Computed values

crystal, symmetry, system, theory, remark, result
lithium scandium diphosphate, "P2₁, No. 4", -, r²SCAN, -, elastic stiffness constant C46 -11.7 GPa
Mg₄Se₃S, "R3m, No. 160", -, r²SCAN, signs depend on the cell's orientation, SHG coefficient d33 -3.14 pm/V; SHG coefficient d22 -2.24 pm/V; SHG coefficient d31 1.67 pm/V
Rb2S2, P-62m, "Rb vacancy, site 3g at 0.64 0 0.5", HSE06, further charges may be stable, (0/−) charge transition level above the VBM 0.65 eV; (0/−) charge transition level below the CBM 2.03 eV
Ca₃P₄, "Fdd2, No. 43", -, r2SCAN + spin-orbit coupling, "The undoped crystal's own electrons and holes change the coefficient by 10 μV/K or more up to 10¹⁹ per cm³ at 900 K, and the second set's often at heavier doping and lower temperature too. Those values hang on the gap, and on giving electrons and holes the same relaxation time. r2SCAN usually makes a gap too narrow. HSE06 gives these bands a gap of 1.47 eV", intrinsic carrier concentration ni at T = 600 K 8.8e+15 cm⁻³; intrinsic carrier concentration ni at T = 900 K 5.5e+17 cm⁻³
LiHg₂TlSe₂S₂, "C2, No. 5", -, HSE06, -, calculated electronic band gap 1.1 eV
LiTl3Te2S6, C2/m, -, r²SCAN, -, me* 0.17 m0
LaPtSi2, Cmcm, "(001) surface, ending in LaPtSi2 over LaPtSi2", r²SCAN, -, E_surf 1.2 J/m^2
Mg₂Ti₉Co₂I₅, "P4̄m2, No. 115", -, r²SCAN, the magnetic order is undecided, highest magnetic moment on any atom 1.37 μB; μ_0M_s 0.04 T; Fermi-level spin polarization magnitude 15 %
BaNb2Co2As4, Imma, -, r2SCAN+rVV10, -, enthalpy of formation -0.6 eV per atom
BaNiSn, "P2₁/c, No. 14", -, r²SCAN, -, barium electric field gradient (Vzz) 3.76 ×10²¹ V/m²; Ba-site field-gradient asymmetry parameter 0.84; Ba quadrupolar coupling constant CQ (absolute value) 21.5 MHz; highest nuclear quadrupole resonance frequency of barium 11.9 MHz; nickel electric field gradient (Vzz) 2.78 ×10²¹ V/m²; Ni-site field-gradient asymmetry parameter 0.85
Sr₂MnNbO₆, "I4/m, No. 87", -, r2SCAN+U, -, average net Bader charge per Sr atom 1.63 e; average net Bader charge per Mn atom 1.86 e; average net Bader charge per Nb atom 2.83 e; average net Bader charge per O atom -1.33 e
Li₂TeCl₆, "P3̄1m, No. 162", -, r2SCAN+rVV10, -, calculated electronic band gap 2.9 eV
Cs₃Na₂UCl₉, "P3̄m1, No. 164", -, r2SCAN+U, -, U atomic magnetic moment μ(U) 1.88 μB
HfTi₂S, "Cmcm, No. 63", -, r²SCAN, -, mean interband ε″ (800–2500 nm) 41
C₉H₁₄N₂O₂S, "P1̄, No. 2", -, HSE06, -, "calculated smallest direct band-gap energy Eg,dir 3.67 eV; calculated band gap including spin-orbit coupling 3.59 eV"
chalcopyrite silver thioaluminate, "I4̄2d, No. 122", hole-type charge carriers, r2SCAN + spin-orbit coupling, -, thermoelectric power at 300 K and a carrier density of 1e+18 cm⁻³ 748 μV/K; thermoelectric power at 300 K and a carrier density of 1e+19 cm⁻³ 550 μV/K; thermoelectric power at 300 K and a carrier density of 1e+20 cm⁻³ 354 μV/K; thermoelectric power at 300 K and a carrier density of 1e+21 cm⁻³ 166 μV/K
Na₄Cr₃NpS₈, "R3̄m, No. 166", -, r²SCAN, -, E_above_hull 55 meV atom⁻¹; cohesive energy (E_coh) 4.05 eV per atom; theoretical density 3.97 g/cc; ΔEf with SOC -1.364 eV per atom
Rb4CrSe4, P42/nmc, -, r2SCAN+rVV10, -, "effective hole mass parallel to the ab plane 2.6 m0; c-axis hole mass mh,c 5.6 m0"
BaV(PO₄)₂, "C2/m, No. 12", -, r2SCAN+U, -, "O 2p electron count per atom (filled states) 5.0; oxygen 2p band centre (filled states only, valence band top at zero) -3.51 eV"
Ag₂InSbS₄, "Pmn2₁, No. 31", -, r2SCAN+rVV10, -, modulus of rigidity (G) 14.2 GPa; Young modulus 38.4 GPa; ν 0.36; theoretical density 5.05 g/cc; modulus of hydrostatic compression 39.2 GPa; elastic anisotropy (universal index) 1.9
MgAg4, C2/m, -, r²SCAN, -, enthalpy of formation -0.1 eV per atom
AgAsSe (100), "Pbcn, No. 60", -, r²SCAN, -, surface ionization energy 4.8 eV
Ca₂Ni₄SnAs₃, "P4̄m2, No. 115", -, r²SCAN, -, resistivity–mean free path product along the worst axis 15.6 ×10⁻¹⁶ Ω m²
Sr₂Cu(BO₃)₂, "C2/m, No. 12", -, r²SCAN, -, electron effective mass along b 1.7 m0
Ag3Cl8, C2/m, -, r2SCAN+rVV10, -, volume 25 Å³ per atom
PuPtHg, Cmcm, -, r²SCAN, -, average net Bader charge per Pu atom 1.48 e; average net Bader charge per Pt atom -1.12 e; average net Bader charge per Hg atom -0.35 e
Ba₂Au₃P, "Pmm2, No. 25", -, r²SCAN, -, "plasma frequency ωp 3.43 eV; vF,rms 5.80 ×10⁵ m/s; λ × ρ0 26.6 ×10⁻¹⁶ Ω m²; ωp,min 2.19 eV; largest principal plasma frequency 4.39 eV; ρ0λ along the best axis 19.4 ×10⁻¹⁶ Ω m²"
Er₂NiS, "R3̄m, No. 166", spin-orbit: if heavy, r2SCAN with the coupling to phonons, -, "r2SCAN electronic specific heat coefficient γ, including any spin-orbit correction 11.26 mJ/(mol K²)"
Hf₄C₃N, "Pm3̄m, No. 221", spin-orbit: if heavy, "the Boltzmann equation for a metal (on r2SCAN's electron-phonon coupling, with PBEsol's spin-orbit correction)", -, "intrinsic (phonon-limited) resistivity ρ at 300 K 14.72 μΩ·cm; r2SCAN electron-phonon resistivity at 300 K in the lowest-resistivity direction, including any SOC correction 14.72 μΩ·cm; resistivity anisotropy ρ_max/ρ_min (r2SCAN, with any spin-orbit correction) 1.00; conduction-electron mean free path at 300 K calculated with r2SCAN plus any correction for spin-orbit interaction 12.0 nm; electron transport relaxation time τtr at 300 K (Drude model, r2SCAN, incl. any SOC correction) 13.3 fs; line resistivity at 8 nm linewidth and 300 K (square cross-section, r2SCAN with any spin-orbit coupling correction) 27.2 μΩ·cm"
manganese(II) aluminate spinel, -, -, PBEsol+DMFT at 600 K, -, magnetic-ion share of the DMFT DOS at the gap edge where that share is smaller (0 if gapless or if a wide band sets the gap) 0.00 %
scandium orthoaluminate, "P2₁/m, No. 11", -, LDA, -, me* 2.71 m0
SrMn₂As₂, "I4/mmm, No. 139", -, r²SCAN, without LO-TO splitting, ω_max(Γ) 244 cm⁻¹